DFT results

crystal & symmetry & functional & remark & result \\
\hline
LaNiSi & I41md & r²SCAN & - & ħω_p 2.7 eV; rms Fermi velocity 0.26 ×10⁶ m/s; electron–phonon coupling-weighted log-average phonon energy ħω_log 15 meV; λ-weighted rms phonon frequency √⟨ω²⟩ 19 meV; λ⟨ω²⟩ 290 meV²; phonon energy at 50% of the integrated e-ph coupling strength λ 15 meV \\
In4P2AsSb & Amm2 & PBEsol & - & heat of formation -0.14 eV atom⁻¹ \\
Sr3In5 & Cmcm & r2SCAN+SOC & The undoped crystal's own electrons and holes change the coefficient by 10 μV/K or more up to 10²¹ per cm³ at 300 K, up to 10²¹ at 600 K and up to 10²¹ at 900 K, and the second set's often at heavier doping and lower temperature too. Those values hang on the overlap, and on giving electrons and holes the same relaxation time. r2SCAN can close a real gap. HSE06 gives these bands no gap & Seebeck coefficient S of the undoped material at 300 K 6 μV K⁻¹; Seebeck coefficient S of the undoped material at 600 K 13 μV K⁻¹; Seebeck coefficient S of the undoped material at 900 K 21 μV K⁻¹ \\
Ga2In2TeS3Se2 & P1 & r²SCAN & - & lowest optical phonon frequency at Γ (imaginary shown as negative) 44.33 cm-1 \\
SrPtTeO6 & P312 & r2SCAN shifted to the HSE06 gap & - & threshold energy for direct absorption of 1 per micrometer 4.21 eV; theoretical energy difference ΔE (absorption onset minus band gap) 0.14 eV; threshold energy for direct absorption of 10 per micrometer 4.40 eV; 589 nm absorption coefficient due to k-conserving transitions 0.00 per μm; theoretical maximum power conversion efficiency of a 0.5 μm thick solar cell from direct absorption 0.0 % \\
Co2PaOsO8 & Cmmm & r2SCAN+U & - & E above hull 60 meV per atom; density 7.87 g/cm³; heat of formation with spin-orbit effects included -1.999 eV atom⁻¹ \\
CaMnB4 & Cmmm & r²SCAN & - & average Bader volume per Ca atom 10.7 Å3; average Bader volume per Mn atom 9.8 Å3; average Bader volume per B atom 9.4 Å3 \\
Ca3Au9Sb2 & Immm & r²SCAN & - & ρ × λ (worst axis) 33.8 ×10⁻¹⁶ Ω m² \\